We ran r²SCAN on orthorhombic Sc₆Ni₂In (No. 71) and found that its calculated Eg is 0.00 eV.

When Ca2TcN3 (C2/c) is calculated with r²SCAN, the G is 63 GPa and the modulus of elasticity in tension is 162 GPa.

We ran PBEsol on hexagonal NbAuGa (No. 194) and found that its elastic stiffness c33 is 248.5 GPa, its elastic stiffness c44 is 76.39 GPa, its VRH Poisson's ratio is 0.314, its longitudinal sound velocity vl (polycrystalline) is 4.767 km/s, its transverse acoustic velocity vT in polycrystalline form is 2.482 km/s and its θD from elastic constants is 325.7 K.

We ran r²SCAN + SOC on YPSe4 (P-1) and found that its electrical conductivity per relaxation time σ/τ of the undoped material at 900 K is 0.0013 ×10¹⁸ per Ω m s.

When the 119Sn Mössbauer parameters of orthorhombic La₆In₅Sn (No. 65) is calculated with r²SCAN, the Sn isomer shift relative to CaSnO₃ or SnO₂ is 2.06 mm/s, the electric quadrupole splitting at the tin nucleus is -0.20 mm/s, the zz component of the Sn electric-field-gradient tensor in its principal axis system is 2.40 ×10²¹ V/m² and the ηQ(Sn) is 0.29.

When cubic K₂InPuO₆ (No. 225) is calculated with r²SCAN, the ΔE_hull is 2 meV per atom, the atomization energy per atom is 4.63 eV/atom, the density is 6.15 g/cm^3 and the E_form (SOC) is -2.256 eV/atom.

We ran r²SCAN+rVV10 on Y5PTe4 (I4/mmm) and found that its zz component of the P electric-field-gradient tensor in its principal axis system is -3.92 ×10²¹ V/m² and its ηQ(P) is 0.00.

When Pd3Ag5 (Cmmm) is calculated with r²SCAN, the bare conduction-electron plasma energy Ep is 6.68 eV, the quasi-static Q_LSPR (−ε1/ε2) at 633 nm is 0.42, the opaque-surface solar absorptance α_sol is 35 %, the visible light transmission (VLT) through a 10 nm film is 34 %, the spectral extent of optical hyperbolicity is 0.00 eV and the mean interband ε″ (800–2500 nm) is 9.8.

We ran HSE06 on a substitutional F impurity at the S site in triclinic Nb₂S₉ (No. 2) (site 2i at 0.4 0.09 0.21) and found that its (0/-1) acceptor level above the valence band is 0.65 eV and its (0/-1) acceptor level below the conduction band is 1.39 eV.

We ran HSE06 on MgV2O5 (Cmcm) and found that its cell volume per atom is 12.6 Å3/atom.

When a substitutional Se impurity at the C site (6-fold site) in rhombohedral Al₆C₃N₂ (No. 166) (1 in 12) is calculated with PBEsol, the calculated energy separation between the highest filled and lowest empty states is 0.000 eV.

When hexagonal CrSb(0001)/monoclinic CaTiSiO₅(100) is calculated with r²SCAN+rVV10 (remark: this method failed a lab check: work of separation), the W_sep is 1.39 J/m2.

When the (11-20) surface of NdAlH6 (R-3m) (6.3 Å film) is calculated with HISS, the largest local spin magnetic moment μ_spin is 2.870 μB.

When a H interstitial in rhombohedral ordered Sr₀.₅Ca₀.₅Te₀.₅Se₀.₅ (No. 160) is calculated with HSE06, the (+1/-1) transition level above the valence band is 1.09 eV and the (+1/-1) transition level below the conduction band is 1.32 eV.

When orthorhombic Ti₄N₃ (No. 65) is calculated with r²SCAN, the elastic constant C44 is 127 GPa, the elastic constant C55 is 148 GPa and the elastic constant C66 is 117 GPa.

We ran r²SCAN on tetragonal Na₆CeO₅ (No. 107) and found that its G is 34 GPa and its modulus of elasticity in tension is 86 GPa.